DFT results

[G0W0 from r2SCAN] ScPt2Si (space group Cmcm): inelastic lifetime τ of 2 eV electrons in the G0W0 approximation = 8.6 fs, electron IMFP at 2 eV (G0W0) = 2.1 nm, electron IMFP at 5 eV (G0W0) = 0.7 nm, quasihole lifetime at 2 eV from one-shot GW = 9.8 fs, inelastic scattering length of holes at 2 eV in the G0W0 approximation = 2.9 nm
[r2SCAN+rVV10] Na(110) on Ti-ended Ti2SnC(0001) (211 MAX structure): interfacial cleavage energy = 1.38 J/m^2, metal–substrate work of adhesion Wa (not exceeding 2σ_metal) = 0.526 J/m^2, contact angle (CA) = 0 °, interfacial spacing d = 2.90 Å
[r2SCAN+rVV10] C4H12F3FeN2O4S (space group P-1): Bader partial charge averaged over F sites = -0.75 e
[hybrid DFT (HSE06)] C24H28Ni2 (space group P-1): computed direct band gap = 2.23 eV
[DFT (r2SCAN)] Hf6NiP2 (space group P-62m): hyperbolic spectral bandwidth Δ(ħω) = 0.00 eV, avg. Im ε_inter for λ from 800 to 2500 nm = 28
[r2SCAN+rVV10] brownmillerite-type Ca2Al2O5(010) grown on rhombohedral Al2O3(01-12): work of separation (WoS) = 1.97 J/m^2, minimum atom–atom distance between film and substrate = 1.77 Å, interface dipole barrier = -0.789 eV
[DFT (r2SCAN)] magnetoplumbite-type PbAl12O19: volume = 9.2 Å³ per atom
[hybrid DFT (HSE06)] Ba2HfTiO6 (space group P4mm), Nb on Hf's site: (+/0) charge transition level above the VBM = 3.59 eV, donor ionization energy (+/0) = 0.47 eV, acceptor ionization energy (0/−) = 3.89 eV, (0/−) charge transition level below the CBM = 0.16 eV